{"compound": "Y5RuSi2", "space_group": "#55", "method": "r²SCAN", "plasma frequency [eV]": 1.96, "rms Fermi velocity [×10⁵ m/s]": 2.25, "resistivity times mean free path [×10⁻¹⁶ Ω m²]": 31.4, "lowest plasma frequency [eV]": 1.70, "highest plasma frequency [eV]": 2.35, "resistivity times mean free path along best axis [×10⁻¹⁶ Ω m²]": 22.5}
{"compound": "Ce3EuErN5", "space_group": "#2", "method": "r²SCAN", "density [g/cm³]": 8.48, "energy above competing phases [meV/atom]": 15, "states at Fermi level [per eV per atom]": 0.69}